DFT results

We ran r2SCAN+rVV10 on CaAl2Si2-type BaMg₂As₂ (space group No. 164) (at 600 kelvin) and found that its κL is 3.1 W m-1 K-1, its lattice thermal conductivity κl in the absence of isotopic disorder is 3.2 W m-1 K-1, its lattice thermal conductivity of a polycrystal with 100 nm grains is 2.3 W m-1 K-1, its lattice heat diffusivity is 2.1 mm²/s, its CV per unit volume is 1.52 MJ/(m³ K) and its Cv-weighted anharmonic phonon linewidth as % of frequency is 2.3. We ran DFT-r2SCAN on orthorhombic ZnCrTiS₄ (space group No. 74) (at 300 kelvin) and found that its phononic part of the thermal conductivity for heat flow along the crystallographic a axis is 11 W m-1 K-1, its κL along b is 12 W m-1 K-1 and its c-axis phonon thermal conductivity kph is 12 W m-1 K-1. We ran r2SCAN+rVV10 on tetragonal NpOCl₄ (space group No. 87) (at 300 kelvin) and found that its κL is 2.1 W m-1 K-1, its lattice thermal conductivity κl in the absence of isotopic disorder is 2.1 W m-1 K-1, its lattice thermal conductivity of a polycrystal with 100 nm grains is 1.8 W m-1 K-1, its lattice heat diffusivity is 1.4 mm²/s, its CV per unit volume is 1.46 MJ/(m³ K) and its Cv-weighted anharmonic phonon linewidth as % of frequency is 4.6. When orthorhombic SrLa₂O₄ (space group No. 62) (at 300 kelvin) is calculated with DFT-r2SCAN, the κL is 1.7 W m-1 K-1, the lattice thermal conductivity κl in the absence of isotopic disorder is 1.7 W m-1 K-1, the lattice thermal conductivity of a polycrystal with 100 nm grains is 1.5 W m-1 K-1, the lattice heat diffusivity is 0.76 mm²/s, the CV per unit volume is 2.19 MJ/(m³ K) and the Cv-weighted anharmonic phonon linewidth as % of frequency is 5.6. When monoclinic CaN (space group No. 12) (at 300 kelvin) is calculated with DFT-r2SCAN, the κL is 6.8 W m-1 K-1, the lattice thermal conductivity κl in the absence of isotopic disorder is 6.8 W m-1 K-1, the lattice thermal conductivity of a polycrystal with 100 nm grains is 5.1 W m-1 K-1, the lattice heat diffusivity is 3.5 mm²/s and the CV per unit volume is 1.95 MJ/(m³ K). We ran DFT-r2SCAN on hexagonal YHSe (space group No. 187) (at 600 kelvin) and found that its phononic part of the thermal conductivity for heat flow along the crystallographic a axis is 11 W m-1 K-1, its κL along b is 11 W m-1 K-1 and its c-axis phonon thermal conductivity kph is 13 W m-1 K-1. We ran DFT-r2SCAN on rosiaite-type CaSb₂O₆ (at 600 kelvin) and found that its κL is 6.1 W m-1 K-1, its lattice thermal conductivity κl in the absence of isotopic disorder is 6.2 W m-1 K-1, its lattice thermal conductivity of a polycrystal with 100 nm grains is 4.7 W m-1 K-1, its lattice heat diffusivity is 2.2 mm²/s, its CV per unit volume is 2.84 MJ/(m³ K) and its Cv-weighted anharmonic phonon linewidth as % of frequency is 2.0. When trigonal CaBe₂P₂ (space group No. 164) (at 300 kelvin) is calculated with DFT-r2SCAN, the phononic part of the thermal conductivity for heat flow along the crystallographic a axis is 26 W m-1 K-1, the κL along b is 26 W m-1 K-1 and the c-axis phonon thermal conductivity kph is 17 W m-1 K-1.